wurtzite-derived Mg2N3P
functional: phonons at Γ and the response to a field (r²SCAN)
static dielectric constant εs (AMSET input): 9.3
effective polar optical phonon energy: 90 meV

GeSiO3 in R-3
functional: phonons at Γ and the response to a field (r²SCAN+rVV10)
static dielectric constant εs (AMSET input): 11.6
effective polar optical phonon energy: 82 meV

AgAlHg2Te4 in #121
functional: phonons at Γ and the response to a field (r²SCAN+rVV10)
static dielectric constant εs (AMSET input): 17.2
effective polar optical phonon energy: 10 meV

PbSb2Te4 in #166
functional: phonons at Γ and the response to a field (r²SCAN+rVV10)
static dielectric constant εs (AMSET input): 156.1
effective polar optical phonon energy: 17 meV